DFT results

formula & symmetry & theory & net moment [μB/atom] \\
\hline
CsVSe2S & P-1 & r²SCAN+rVV10 & 0.0 \\
CePt2In & P63/mmc & r2SCAN & 0.2 \\
Mg$_2$N$_3$Sb & Imm2, no. 44 & r2SCAN & 0.0 \\
InTaS2 & P63/mmc & rev-vdW-DF2 & 0.0 \\